Calculated properties

Formula & Symmetry & Theory & Remark & Result \\
\hline
La$_6$Sb$_2$AsSe$_3$ & C2/m, no. 12 & r2SCAN+rVV10 & - & worst-axis ρ$_{0λ}$ 29.1 ×10⁻¹⁶ Ω m² \\
amorphous Si51Y25La18Zr6 oxide & - & r2SCAN+rVV10 & a learned potential made the glass & harmonic heat capacity at 100 K 0.209 J g⁻¹ K⁻¹; harmonic heat capacity at 150 K 0.311 J g⁻¹ K⁻¹; harmonic heat capacity at 200 K 0.390 J g⁻¹ K⁻¹; harmonic heat capacity at 250 K 0.451 J g⁻¹ K⁻¹; harmonic heat capacity at 300 K 0.500 J g⁻¹ K⁻¹; harmonic heat capacity at 400 K 0.569 J g⁻¹ K⁻¹ \\